Simulation summary

Ti4NiIr3 (I4/mmm) by DFT (r2SCAN) => shear modulus 57.0 GPa, Young's modulus 157 GPa, Poisson ratio 0.38, density 11.8 g/cm³, hydrostatic bulk modulus 215 GPa